| crystal | symmetry | system | method | computed bandgap [eV] |
|---|---|---|---|---|
| rhombohedral SrAu6Si | R-3m | (10-10) face, 3.9 Å film | HSE | 0.00 |
| cubic Pd7Cu | Fm-3m | - | HSE12+SOC | 0.00 |